r2SCAN predicts that Sc2Ag8Zn [C2/m] has an electrons per atom (filled shells, Sc 3d) of 1.9, a band centre from the Fermi level (filled shells, Sc 3d) of -2.02 eV, an electrons per atom (filled shells, Ag 4d) of 9.8, a band centre from the Fermi level (filled shells, Ag 4d) of -5.08 eV, an electrons per atom (filled shells, Zn 3d) of 10 and a band centre from the Fermi level (filled shells, Zn 3d) of -7.54 eV.
r2SCAN gives Sm4Si2O7Se3 [I4_1/amd] an electrons per atom (filled shells, Sm 5d) of 1.4, a band centre from the valence band top (filled shells, Sm 5d) of -3.75 eV, an electrons per atom (filled shells, Si 3p) of 0.9, a band centre from the valence band top (filled shells, Si 3p) of -6.41 eV, an electrons per atom (filled shells, O 2p) of 5.0 and a band centre from the valence band top (filled shells, O 2p) of -4.80 eV.
r2SCAN gives V5MoGe2 [P-4m2] an electrons per atom (filled shells, V 3d) of 4.0, a band centre from the Fermi level (filled shells, V 3d) of -1.47 eV, an electrons per atom (filled shells, Mo 4d) of 5.5, a band centre from the Fermi level (filled shells, Mo 4d) of -2.29 eV, an electrons per atom (filled shells, Ge 4s) of 1.3 and a band centre from the Fermi level (filled shells, Ge 4s) of -9.59 eV.
r2SCAN gives RbVO2(SO4)·3H2O [P2_1] an electrons per atom (filled shells, Rb 4p) of 6.0, a band centre from the valence band top (filled shells, Rb 4p) of -7.63 eV, an electrons per atom (filled shells, V 3d) of 2.9, a band centre from the valence band top (filled shells, V 3d) of -2.63 eV, an electrons per atom (filled shells, H 1s) of 0.4 and a band centre from the valence band top (filled shells, H 1s) of -6.45 eV.
r2SCAN predicts that Ca2WO5 [Pnma] has an electrons per atom (filled shells, W 5d) of 3.1, a band centre from the valence band top (filled shells, W 5d) of -4.29 eV, an electrons per atom (filled shells, O 2p) of 5.0 and a band centre from the valence band top (filled shells, O 2p) of -2.18 eV.
r²SCAN+U gives Ba2LaWO6 [C2/m] an electrons per atom (filled shells, Ba 5p) of 5.9, a band centre from the valence band top (filled shells, Ba 5p) of -13.05 eV, an electrons per atom (filled shells, La 5d) of 1.3, a band centre from the valence band top (filled shells, La 5d) of -4.38 eV, an electrons per atom (filled shells, La 4f) of 0.3 and a band centre from the valence band top (filled shells, La 4f) of -3.46 eV.
r2SCAN predicts that Sr2Cu3Ga2 [C2/m] has an electrons per atom (filled shells, Cu 3d) of 9.8, a band centre from the Fermi level (filled shells, Cu 3d) of -3.10 eV, an electrons per atom (filled shells, Ga 4s) of 1.5, a band centre from the Fermi level (filled shells, Ga 4s) of -6.33 eV, an electrons per atom (filled shells, Ga 4p) of 3.0 and a band centre from the Fermi level (filled shells, Ga 4p) of -2.33 eV.
r2SCAN gives LaNi5Ge3 [Cmcm] an electrons per atom (filled shells, Ge 4s) of 1.4, a band centre from the Fermi level (filled shells, Ge 4s) of -9.45 eV, an electrons per atom (filled shells, Ge 4p) of 3.1 and a band centre from the Fermi level (filled shells, Ge 4p) of -3.81 eV.
r²SCAN+rVV10 gives C12H10F3N3O [P-1] an electrons per atom (filled shells, N 2p) of 3.5, a band centre from the valence band top (filled shells, N 2p) of -4.01 eV, an electrons per atom (filled shells, F 2p) of 5.2 and a band centre from the valence band top (filled shells, F 2p) of -5.98 eV.
r2SCAN predicts that Zr2RuPtBi2 [I-42d] has an electrons per atom (filled shells, Bi 6s) of 1.6, a band centre from the valence band top (filled shells, Bi 6s) of -11.45 eV, an electrons per atom (filled shells, Bi 6p) of 3.5 and a band centre from the valence band top (filled shells, Bi 6p) of -3.22 eV.
r²SCAN+rVV10 gives C10H16N2O4 [P21] an electrons per atom (filled shells, C 2p) of 2.9, a band centre from the valence band top (filled shells, C 2p) of -4.35 eV, an electrons per atom (filled shells, H 1s) of 0.6, a band centre from the valence band top (filled shells, H 1s) of -5.29 eV, an electrons per atom (filled shells, O 2p) of 4.6 and a band centre from the valence band top (filled shells, O 2p) of -3.28 eV.
r²SCAN+rVV10 gives C10H8Hg2N6S4 [C2/c] an electrons per atom (filled shells, H 1s) of 0.7, a band centre from the valence band top (filled shells, H 1s) of -5.34 eV, an electrons per atom (filled shells, S 3p) of 4.2 and a band centre from the valence band top (filled shells, S 3p) of -2.54 eV.
r2SCAN gives Au2Zn2Sn [P4/mbm] an electrons per atom (filled shells, Sn 5p) of 2.8 and a band centre from the Fermi level (filled shells, Sn 5p) of -3.84 eV.
r2SCAN predicts that La2PdGe3 [Pmm2] has an electrons per atom (filled shells, Ge 4s) of 1.3, a band centre from the Fermi level (filled shells, Ge 4s) of -8.78 eV, an electrons per atom (filled shells, Ge 4p) of 2.8 and a band centre from the Fermi level (filled shells, Ge 4p) of -2.83 eV.
r2SCAN predicts that Ca2Ag4GaAl3 [P-4m2] has an electrons per atom (filled shells, Al 3p) of 2.6 and a band centre from the Fermi level (filled shells, Al 3p) of -2.51 eV.
r²SCAN+rVV10 predicts that C8H7Br2NO [P2_1/c] has an electrons per atom (filled shells, N 2p) of 4.0, a band centre from the valence band top (filled shells, N 2p) of -5.95 eV, an electrons per atom (filled shells, Br 4p) of 5.0 and a band centre from the valence band top (filled shells, Br 4p) of -3.21 eV.
r²SCAN+rVV10 gives Cd5SeS4 [R3m] an electrons per atom (filled shells, Cd 4d) of 10, a band centre from the valence band top (filled shells, Cd 4d) of -7.86 eV, an electrons per atom (filled shells, Se 4p) of 5.2, a band centre from the valence band top (filled shells, Se 4p) of -1.94 eV, an electrons per atom (filled shells, S 3p) of 5.2 and a band centre from the valence band top (filled shells, S 3p) of -2.34 eV.
r2SCAN predicts that Ti2VC3 [Immm] has an electrons per atom (filled shells, Ti 3d) of 2.8, an electrons per atom (filled shells, V 3d) of 3.7, a band centre from the Fermi level (filled shells, V 3d) of -3.50 eV, an electrons per atom (filled shells, C 2p) of 3.3 and a band centre from the Fermi level (filled shells, C 2p) of -3.76 eV.
r2SCAN gives Rb3LaF6 [C2/m] an electrons per atom (filled shells, Rb 4p) of 6.0, a band centre from the valence band top (filled shells, Rb 4p) of -7.05 eV, an electrons per atom (filled shells, La 5d) of 1.0, a band centre from the valence band top (filled shells, La 5d) of -1.24 eV, an electrons per atom (filled shells, La 4f) of 0.2 and a band centre from the valence band top (filled shells, La 4f) of -0.52 eV.
r2SCAN predicts that TaFe5 [Cmmm] has an electrons per atom (filled shells, Ta 5d) of 4.1, a band centre from the Fermi level (filled shells, Ta 5d) of -3.03 eV, an electrons per atom (filled shells, Fe 3d) of 6.8 and a band centre from the Fermi level (filled shells, Fe 3d) of -2.35 eV.
r²SCAN+rVV10 gives CsCeS2Cl [P2_1/m] an electrons per atom (filled shells, Cs 5p) of 6.0, a band centre from the valence band top (filled shells, Cs 5p) of -6.99 eV, an electrons per atom (filled shells, Ce 5d) of 2.1, an electrons per atom (filled shells, Ce 4f) of 1.0, a band centre from the valence band top (filled shells, Ce 4f) of -0.54 eV and an electrons per atom (filled shells, S 3p) of 4.6.
r²SCAN+U predicts that CuMgPt2O6 [Cmmm] has an electrons per atom (filled shells, Cu 3d) of 9.2, a band centre from the valence band top (filled shells, Cu 3d) of -4.41 eV, an electrons per atom (filled shells, Pt 5d) of 7.6, a band centre from the valence band top (filled shells, Pt 5d) of -4.09 eV, an electrons per atom (filled shells, O 2p) of 5.0 and a band centre from the valence band top (filled shells, O 2p) of -4.32 eV.
r²SCAN+rVV10 gives C9H8N2O2S [P2_1] an electrons per atom (filled shells, N 2p) of 3.4, a band centre from the valence band top (filled shells, N 2p) of -5.84 eV, an electrons per atom (filled shells, S 3p) of 4.3 and a band centre from the valence band top (filled shells, S 3p) of -1.40 eV.
r²SCAN+rVV10 gives C16H12Br2N4O [Fdd2] an electrons per atom (filled shells, C 2p) of 2.8, a band centre from the valence band top (filled shells, C 2p) of -4.96 eV, an electrons per atom (filled shells, H 1s) of 0.6, a band centre from the valence band top (filled shells, H 1s) of -5.88 eV, an electrons per atom (filled shells, O 2p) of 5.1 and a band centre from the valence band top (filled shells, O 2p) of -2.71 eV.
r2SCAN predicts that Zr5ZnSb9 [P4/n] has an electrons per atom (filled shells, Zr 4d) of 3.2, a band centre from the Fermi level (filled shells, Zr 4d) of -2.18 eV, an electrons per atom (filled shells, Zn 3d) of 9.9, a band centre from the Fermi level (filled shells, Zn 3d) of -7.74 eV, an electrons per atom (filled shells, Sb 5s) of 1.6 and a band centre from the Fermi level (filled shells, Sb 5s) of -9.55 eV.
r²SCAN+rVV10 predicts that KTh2Se6 [Immm] has an electrons per atom (filled shells, K 3p) of 6.0, a band centre from the Fermi level (filled shells, K 3p) of -14.08 eV, an electrons per atom (filled shells, Th 6d) of 2.3, an electrons per atom (filled shells, Th 5f) of 0.6, a band centre from the Fermi level (filled shells, Th 5f) of -2.14 eV and an electrons per atom (filled shells, Se 4p) of 4.4.
r2SCAN predicts that YAgGa3 [I4mm] has an electrons per atom (filled shells, Y 4d) of 2.1, a band centre from the Fermi level (filled shells, Y 4d) of -2.52 eV, an electrons per atom (filled shells, Ag 4d) of 9.7, a band centre from the Fermi level (filled shells, Ag 4d) of -5.93 eV, an electrons per atom (filled shells, Ga 4s) of 1.1 and a band centre from the Fermi level (filled shells, Ga 4s) of -6.96 eV.
r2SCAN gives TaMo5 [P4/mmm] an electrons per atom (filled shells, Ta 5d) of 3.9, a band centre from the Fermi level (filled shells, Ta 5d) of -2.51 eV, an electrons per atom (filled shells, Mo 4d) of 5.2 and a band centre from the Fermi level (filled shells, Mo 4d) of -2.75 eV.
r2SCAN gives K2HgZnF6 [Fm-3m] an electrons per atom (filled shells, K 3p) of 6.0, a band centre from the valence band top (filled shells, K 3p) of -11.70 eV, an electrons per atom (filled shells, Hg 5d) of 9.9, a band centre from the valence band top (filled shells, Hg 5d) of -4.40 eV, an electrons per atom (filled shells, Zn 3d) of 9.9 and a band centre from the valence band top (filled shells, Zn 3d) of -3.48 eV.
r2SCAN predicts that La3NiPt2Zn3 [P-62m] has an electrons per atom (filled shells, La 5d) of 2.4, a band centre from the Fermi level (filled shells, La 5d) of -2.60 eV, an electrons per atom (filled shells, La 4f) of 0.2, a band centre from the Fermi level (filled shells, La 4f) of -2.15 eV, an electrons per atom (filled shells, Ni 3d) of 9.0 and a band centre from the Fermi level (filled shells, Ni 3d) of -1.64 eV.
r2SCAN gives SrRh3Ge2 [Imma] an electrons per atom (filled shells, Rh 4d) of 8.5, a band centre from the Fermi level (filled shells, Rh 4d) of -2.39 eV, an electrons per atom (filled shells, Ge 4s) of 1.4, a band centre from the Fermi level (filled shells, Ge 4s) of -9.38 eV, an electrons per atom (filled shells, Ge 4p) of 2.8 and a band centre from the Fermi level (filled shells, Ge 4p) of -3.73 eV.
r2SCAN predicts that Au5Zn4Sn [P4/mmm] has an electrons per atom (filled shells, Au 5d) of 9.8, a band centre from the Fermi level (filled shells, Au 5d) of -5.16 eV, an electrons per atom (filled shells, Zn 3d) of 10, a band centre from the Fermi level (filled shells, Zn 3d) of -8.02 eV, an electrons per atom (filled shells, Sn 5s) of 1.7 and a band centre from the Fermi level (filled shells, Sn 5s) of -6.84 eV.